With r2SCAN+rVV10, we obtain for LiUI$_{4}$Cl$_{2}$ (C2, monoclinic) a hole mass m$_{h}$ at 4 degrees from [101] of 0.93 m_0, a m$_{h}$* along b of 1.6 m_0 and a hole mass m$_{h}$ at 5 degrees from [10−1] of 14 m_0.

Calculations on Ru(HF$_{2}$)F$_{4}$ (P-1, triclinic) with r2SCAN+rVV10 yield a hole mass 18° off the ab-plane normal of 18 m_0 and a hole mass m$_{h}$ at 11 degrees from [110] of 24 m_0.

With r2SCAN+rVV10, we obtain for Ga2TeSe2 (Cc) a hole effective mass at 13° from the c axis of 0.39 m_0, a m$_{h}$* (13° from a*) of 1.4 m_0 and a m$_{h}$* along b of 4.5 m_0.

With r2SCAN+U, we obtain for K$_{3}$Mg$_{2}$CoF$_{9}$ (P-3m1, trigonal) an in-plane (ab) hole effective mass of 17 m_0.

Calculations on Rb$_{3}$CrBr$_{6}$ (R-3c, rhombohedral) with r2SCAN+U+rVV10 yield an in-plane (ab) hole effective mass of 5.2 m_0 and a m$_{h}$* along c of 2.8 m_0.

With DFT (r2SCAN), we obtain for InAlN$_{2}$ (I-42d, tetragonal) an in-plane (ab) hole effective mass of 1.4 m_0 and a m$_{h}$* along c of 0.85 m_0.

Calculations on CsIn$_{4}$Cl$_{5}$ (C2/m, monoclinic) with r2SCAN+rVV10 yield a m$_{h}$* along b of 0.55 m_0, a hole mass m$_{h}$ at 15 degrees from [101] of 0.86 m_0 and a hole mass m$_{h}$ at 5 degrees from [10−1] of 1.4 m_0.

With r2SCAN+rVV10, we obtain for K$_{2}$HfSe$_{3}$ (C2/m, monoclinic) a m$_{h}$* (2° from a) of 0.43 m_0, a m$_{h}$* along b of 1.2 m_0 and a hole mass 2° off the ab-plane normal of 6.7 m_0.

With DFT (r2SCAN), we obtain for NpTaO$_{4}$ (P2/c, monoclinic) a hole mass m$_{h}$ at 20 degrees from [10−1] of 7.2 m_0 and a hole mass m$_{h}$ at 18 degrees from [101] of 10 m_0.

Calculations on C11H16N4O (P-1) with r2SCAN+rVV10 yield a hole mass m$_{h}$ at 3 degrees from [1−10] of 1.5 m_0 and a hole mass m$_{h}$ at 8 degrees from [110] of 18 m_0.

With r2SCAN+U+rVV10, we obtain for Na$_{2}$MnCl$_{4}$ (Cmmm, orthorhombic) a m$_{h}$* along c of 0.89 m_0.

With r2SCAN+rVV10, we obtain for K$_{6}$Na$_{3}$GaP$_{4}$ (P6$_{3}$/mmc, hexagonal) a m$_{h}$* along c of 0.42 m_0.

Calculations on Ba$_{3}$PuTi$_{2}$O$_{9}$ (P-3m1, trigonal) with DFT (r2SCAN) yield an in-plane (ab) hole effective mass of 20 m_0 and a m$_{h}$* along c of 12 m_0.

Calculations on SrPbO$_{2}$ (P2$_{1}$/m, monoclinic) with r2SCAN+rVV10 yield a hole mass m$_{h}$ at 17 degrees from [10−1] of 0.97 m_0, a m$_{h}$* along b of 5.3 m_0 and a hole mass m$_{h}$ at 14 degrees from [101] of 7.3 m_0.

With r2SCAN+U+rVV10, we obtain for ScCrO$_{2}$Br$_{2}$ (Pmm2, orthorhombic) a m$_{h}$* along b of 0.47 m_0 and a m$_{h}$* (∥ a) of 6.8 m_0.

Calculations on Zn$_{2}$InF$_{8}$ (P-1, triclinic) with r2SCAN+rVV10 yield a hole mass m$_{h}$ at 20 degrees from [1−10] of 3.5 m_0, a hole mass m$_{h}$ at 5 degrees from [111] of 4.5 m_0 and a hole mass m$_{h}$ at 22 degrees from [110] of 21 m_0.

Calculations on Sr$_{7}$Ca$_{2}$Al$_{3}$O$_{12}$F$_{3}$ (P1, triclinic) with DFT (r2SCAN) yield an effective hole mass at 24 degrees from the direction perpendicular to the a–c plane of 1.7 m_0, a m$_{h}$* (21° from a) of 3.0 m_0 and a hole mass m$_{h}$ at 9 degrees from [11−1] of 3.8 m_0.

Calculations on Mg14CoAlO16 (P4/mmm) with r2SCAN+U yield a m$_{h}$* along c of 2.5 m_0.

With DFT (r2SCAN), we obtain for RbKCuF$_{6}$ (P312, trigonal) an in-plane (ab) hole effective mass of 29 m_0 and a m$_{h}$* along c of 18 m_0.

Calculations on BaCu(CO$_{3}$)F$_{2}$ (Pbcm, orthorhombic) with DFT (r2SCAN) yield a m$_{h}$* (∥ a) of 1.1 m_0 and a m$_{h}$* along b of 5.0 m_0.

Calculations on BaNiScSe$_{3}$ (P-1, triclinic) with r2SCAN+rVV10 yield a hole mass m$_{h}$ at 8 degrees from [11−1] of 0.51 m_0, a m$_{h}$* (13° from a) of 2.1 m_0 and a hole mass m$_{h}$ at 3 degrees from [011] of 27 m_0.

With r2SCAN+rVV10, we obtain for Na3DyTm2Te6 (C2/m) a m$_{h}$* along b of 0.36 m_0, a m$_{h}$* (∥ a) of 0.36 m_0 and a hole effective mass perpendicular to the ab plane of 2.5 m_0.

Calculations on Ca$_{2}$Ga$_{2}$GeO$_{7}$ (P2$_{1}$, monoclinic) with DFT (r2SCAN) yield a m$_{h}$* (3° from a) of 4.2 m_0, a m$_{h}$* along b of 7.3 m_0 and a hole mass 3° off the ab-plane normal of 15 m_0.

Calculations on NaSi$_{2}$N$_{3}$ (Cmc2$_{1}$, orthorhombic) with DFT (r2SCAN) yield a m$_{h}$* (∥ a) of 0.90 m_0, a m$_{h}$* along c of 3.5 m_0 and a m$_{h}$* along b of 4.1 m_0.